formula & space group & functional & cell volume V [Å³] & number of atoms in the cell \\
\hline
MgSe2 & P63/mmc & DFT-LDA & 146.3 & 6 \\